First-principles data

| Crystal | Space group | Theory | Result |
|---|---|---|---|
| CdGa4As4Se | R3m | r²SCAN | conduction-band Fröhlich electron–phonon coupling constant 0.082; electron polaron stabilization energy 2.5 meV; electron polaron mass 0.051 mₑ; valence-band Fröhlich constant 0.225; E<sub>bind</sub> of the hole polaron 6.9 meV; average LO phonon energy 30 meV |
| Ba1 F5 I1 Pb2 | P4/nmm | r²SCAN | conduction-band Fröhlich electron–phonon coupling constant 3.26; electron polaron stabilization energy 100 meV; electron polaron mass 0.91 mₑ; valence-band Fröhlich constant 6.00; average LO phonon energy 29 meV |
| Ba1 La2 O4 | Pnma | r²SCAN | conduction-band Fröhlich electron–phonon coupling constant 3.06; electron polaron stabilization energy 177 meV; electron polaron mass 1.7 mₑ; valence-band Fröhlich constant 7.17; average LO phonon energy 56 meV |
| Al1 F3 | Im-3 | r²SCAN | conduction-band Fröhlich electron–phonon coupling constant 3.05; electron polaron stabilization energy 259 meV; electron polaron mass 1.1 mₑ; average LO phonon energy 81 meV |
| Sr(IO<sub>3</sub>)<sub>2</sub>·H<sub>2</sub>O | C2/c | r²SCAN | conduction-band Fröhlich electron–phonon coupling constant 4.36; electron polaron stabilization energy 164 meV; valence-band Fröhlich constant 9.02; average LO phonon energy 35 meV |
| Bi6MoO12 | R-3 | r²SCAN | conduction-band Fröhlich electron–phonon coupling constant 2.28; electron polaron stabilization energy 132 meV; electron polaron mass 1.6 mₑ; valence-band Fröhlich constant 2.49; E<sub>bind</sub> of the hole polaron 147 meV; hole polaron effective mass 2.1 mₑ |
| chalcopyrite LiInSe<sub>2</sub> | - | r2SCAN+rVV10 and r2SCAN | conduction-band Fröhlich electron–phonon coupling constant 0.708; electron polaron stabilization energy 21 meV; electron polaron mass 0.27 mₑ; valence-band Fröhlich constant 1.21; E<sub>bind</sub> of the hole polaron 36 meV |
| K3 Na1 Se8 Sn3 | P4/nbm | r2SCAN+rVV10 and r2SCAN | conduction-band Fröhlich electron–phonon coupling constant 1.23; electron polaron stabilization energy 26 meV; electron polaron mass 0.49 mₑ; average LO phonon energy 21 meV |
| C<sub>6</sub>H<sub>6</sub>CuN<sub>5</sub> | Pmmn | r2SCAN+rVV10 and r2SCAN | conduction-band Fröhlich electron–phonon coupling constant 4.13; electron polaron stabilization energy 94 meV; electron polaron mass 9.5 mₑ; average LO phonon energy 21 meV |
| BiRuS | P21/c | r²SCAN | conduction-band Fröhlich electron–phonon coupling constant 0.212; electron polaron stabilization energy 5.9 meV; electron polaron mass 0.58 mₑ; valence-band Fröhlich constant 0.224; E<sub>bind</sub> of the hole polaron 6.3 meV; hole polaron effective mass 0.70 mₑ |
| ordered ZnSe<sub>0.25</sub>S<sub>0.75</sub> | P-43m | r²SCAN | conduction-band Fröhlich electron–phonon coupling constant 0.504; electron polaron stabilization energy 20 meV; electron polaron mass 0.20 mₑ; valence-band Fröhlich constant 1.00; E<sub>bind</sub> of the hole polaron 40 meV; hole polaron effective mass 0.94 mₑ |
| Rb1 Se2 Sm1 | R-3m | r2SCAN+rVV10 and r2SCAN | conduction-band Fröhlich electron–phonon coupling constant 2.04; electron polaron stabilization energy 49 meV; electron polaron mass 0.80 mₑ; valence-band Fröhlich constant 2.24; E<sub>bind</sub> of the hole polaron 54 meV; hole polaron effective mass 1.0 mₑ |
| B1 H1 Na2 O3 | Pnma | r²SCAN | conduction-band Fröhlich electron–phonon coupling constant 3.25; electron polaron stabilization energy 201 meV; electron polaron mass 1.1 mₑ; valence-band Fröhlich constant 9.68; average LO phonon energy 59 meV |
| As1 Ba2 Ca2 O1 Sb1 | I4mm | r2SCAN+rVV10 and r2SCAN | conduction-band Fröhlich electron–phonon coupling constant 0.936; electron polaron stabilization energy 24 meV; electron polaron mass 0.25 mₑ; valence-band Fröhlich constant 1.15; E<sub>bind</sub> of the hole polaron 30 meV; hole polaron effective mass 0.40 mₑ |
| O2 Po1 | Fm-3m | r²SCAN | conduction-band Fröhlich electron–phonon coupling constant 1.12; electron polaron stabilization energy 73 meV; electron polaron mass 0.40 mₑ; valence-band Fröhlich constant 2.01; E<sub>bind</sub> of the hole polaron 133 meV; hole polaron effective mass 1.6 mₑ |
| CaSO4·2H2O | C2/c | r2SCAN+rVV10 and r2SCAN | conduction-band Fröhlich electron–phonon coupling constant 3.07; electron polaron stabilization energy 189 meV; electron polaron mass 1.0 mₑ; average LO phonon energy 59 meV |